| crystal | space group | functional | remark | result |
|---|---|---|---|---|
| monoclinic intermetallic Ce2Tc3Cu | C2/m, No. 12 | DFT-r2SCAN | - | energy above hull 0.0 meV/atom; cohesive energy 5.23 eV/atom; states at Fermi level 1.03 per eV per atom; unenhanced Sommerfeld coefficient 14.64 mJ/(mol K²); density 9.86 g/cm³ |
| BaSrCuO4 | I4mm | DFT-r2SCAN | - | energy above hull 72 meV/atom; cohesive energy 4.69 eV/atom; states at Fermi level 0.22 per eV per atom; unenhanced Sommerfeld coefficient 3.64 mJ/(mol K²); density 6.00 g/cm³ |
| trigonal ordered NiSe0.5S0.5 | P3m1, No. 156 | DFT-r2SCAN | - | energy above hull 110 meV/atom; cohesive energy 4.00 eV/atom; states at Fermi level 0.84 per eV per atom; unenhanced Sommerfeld coefficient 3.94 mJ/(mol K²); density 5.51 g/cm³ |
| tetragonal intermetallic Mg5Pt4Au | P4/mmm, No. 123 | DFT-r2SCAN | - | energy above hull 5 meV/atom; cohesive energy 4.32 eV/atom; states at Fermi level 0.22 per eV per atom; unenhanced Sommerfeld coefficient 5.1 mJ/(mol K²); density 11.52 g/cm³; formation energy with spin-orbit coupling -0.817 eV/atom |
| tetragonal intermetallic Zr4Ag3Au | P4mm, No. 99 | DFT-r2SCAN | - | energy above hull 0.0 meV/atom; cohesive energy 4.60 eV/atom; states at Fermi level 0.55 per eV per atom; unenhanced Sommerfeld coefficient 10.32 mJ/(mol K²); density 9.21 g/cm³; formation energy with spin-orbit coupling -0.257 eV/atom |
| Cu2ZrTeSeS | C2/m | DFT-r2SCAN | - | energy above hull 76 meV/atom; cohesive energy 4.34 eV/atom; states at Fermi level 0.04 per eV per atom; unenhanced Sommerfeld coefficient 0.60 mJ/(mol K²); density 5.96 g/cm³; formation energy with spin-orbit coupling -0.803 eV/atom |
| orthorhombic intermetallic Mn2CoGa | Imm2, No. 44 | DFT-r2SCAN | - | energy above hull 40 meV/atom; cohesive energy 3.74 eV/atom; states at Fermi level 0.29 per eV per atom; unenhanced Sommerfeld coefficient 2.68 mJ/(mol K²); density 7.56 g/cm³ |
| tetragonal platinum telluride (Pt8Te) | I4/mmm, No. 139 | DFT-r2SCAN | - | energy above hull 118 meV/atom; cohesive energy 5.27 eV/atom; states at Fermi level 0.94 per eV per atom; unenhanced Sommerfeld coefficient 19.98 mJ/(mol K²); density 19.5 g/cm³; formation energy with spin-orbit coupling 0.062 eV/atom |
| tetragonal lanthanum molybdenum nitride (LaMoN3) | P4mm, No. 99 | DFT-r2SCAN | - | energy above hull 20 meV/atom; cohesive energy 5.87 eV/atom; states at Fermi level 0.10 per eV per atom; unenhanced Sommerfeld coefficient 1.15 mJ/(mol K²); density 6.71 g/cm³ |
| Sc3C | R-3m | DFT-r2SCAN | - | energy above hull 78 meV/atom; cohesive energy 5.28 eV/atom; states at Fermi level 0.72 per eV per atom; unenhanced Sommerfeld coefficient 6.76 mJ/(mol K²); density 3.05 g/cm³ |
| Mg2TiCo5B2 | P4/mbm | DFT-r2SCAN | - | energy above hull 158 meV/atom; cohesive energy 4.59 eV/atom; states at Fermi level 0.33 per eV per atom; unenhanced Sommerfeld coefficient 7.7 mJ/(mol K²); density 6.35 g/cm³ |
| monoclinic manganese hafnium nitride (MnHf5N6) | C2/m, No. 12 | DFT-r2SCAN | - | energy above hull 30 meV/atom; cohesive energy 7.02 eV/atom; states at Fermi level 0.26 per eV per atom; unenhanced Sommerfeld coefficient 7.4 mJ/(mol K²); density 12.43 g/cm³; formation energy with spin-orbit coupling -1.704 eV/atom |
| tetragonal intermetallic MgIn3 | P4/mmm, No. 123 | DFT-r2SCAN | - | energy above hull 30 meV/atom; cohesive energy 2.28 eV/atom; states at Fermi level 0.43 per eV per atom; unenhanced Sommerfeld coefficient 4.04 mJ/(mol K²); density 6.24 g/cm³ |
| monoclinic copper cobalt manganese telluride (CuCoMnTe3) | P2_1/m, No. 11 | r²SCAN+rVV10 | - | energy above hull 78 meV/atom; cohesive energy 3.56 eV/atom; states at Fermi level 0.30 per eV per atom; unenhanced Sommerfeld coefficient 4.32 mJ/(mol K²); density 6.55 g/cm³; formation energy with spin-orbit coupling -0.211 eV/atom |
| orthorhombic scandium rhodium telluride (Sc2Rh5Te) | Pbam, No. 55 | DFT-r2SCAN | - | energy above hull 0.0 meV/atom; cohesive energy 5.51 eV/atom; states at Fermi level 0.46 per eV per atom; unenhanced Sommerfeld coefficient 8.64 mJ/(mol K²); density 9.75 g/cm³; formation energy with spin-orbit coupling -0.807 eV/atom |
| tetragonal intermetallic Pt2ZnIn | I4/mmm, No. 139 | DFT-r2SCAN | - | energy above hull 85 meV/atom; cohesive energy 4.35 eV/atom; states at Fermi level 0.22 per eV per atom; unenhanced Sommerfeld coefficient 2.08 mJ/(mol K²); density 14.91 g/cm³; formation energy with spin-orbit coupling -0.508 eV/atom |
| trigonal intermetallic Y3ZnGa2 | P-3m1, No. 164 | DFT-r2SCAN | - | energy above hull 56 meV/atom; cohesive energy 3.84 eV/atom; states at Fermi level 0.52 per eV per atom; unenhanced Sommerfeld coefficient 7.44 mJ/(mol K²); density 5.77 g/cm³ |
| rhombohedral lanthanum cobalt silicide (LaCoSi2) | R-3m, No. 166 | DFT-r2SCAN | - | energy above hull 0.0 meV/atom; cohesive energy 5.20 eV/atom; states at Fermi level 0.42 per eV per atom; unenhanced Sommerfeld coefficient 4.00 mJ/(mol K²); density 5.88 g/cm³ |
| Y3Rh2PtZn3 | P-62m | DFT-r2SCAN | - | energy above hull 25 meV/atom; cohesive energy 4.53 eV/atom; states at Fermi level 0.61 per eV per atom; unenhanced Sommerfeld coefficient 12.87 mJ/(mol K²); density 8.39 g/cm³; formation energy with spin-orbit coupling -0.816 eV/atom |
| tetragonal CHo9O4Sb5 | P4/n, No. 85 | DFT-r2SCAN | 4f levels left out | energy above hull 0.0 meV/atom; states at Fermi level 0.08 per eV per atom; unenhanced Sommerfeld coefficient 3.4 mJ/(mol K²); density 8.36 g/cm³; formation energy with spin-orbit coupling -2.183 eV/atom |
| MoNiPt6 | C2/m | DFT-r2SCAN | - | energy above hull 14 meV/atom; cohesive energy 5.75 eV/atom; states at Fermi level 0.81 per eV per atom; unenhanced Sommerfeld coefficient 15.20 mJ/(mol K²); density 18.62 g/cm³; formation energy with spin-orbit coupling -0.193 eV/atom |
| rhombohedral intermetallic Ca3NiCu2Al6 | R-3m, No. 166 | DFT-r2SCAN | - | energy above hull 46 meV/atom; cohesive energy 3.72 eV/atom; states at Fermi level 0.33 per eV per atom; unenhanced Sommerfeld coefficient 9.4 mJ/(mol K²); density 3.57 g/cm³ |
| tetragonal intermetallic Ag4InGa4 | P4_2/nmc, No. 137 | DFT-r2SCAN | - | energy above hull 69 meV/atom; cohesive energy 2.76 eV/atom; states at Fermi level 0.26 per eV per atom; unenhanced Sommerfeld coefficient 5.58 mJ/(mol K²); density 8.12 g/cm³ |
| tetragonal intermetallic MgPd2Al | P4/mmm, No. 123 | DFT-r2SCAN | - | energy above hull 10 meV/atom; cohesive energy 4.20 eV/atom; states at Fermi level 0.37 per eV per atom; unenhanced Sommerfeld coefficient 3.44 mJ/(mol K²); density 7.40 g/cm³ |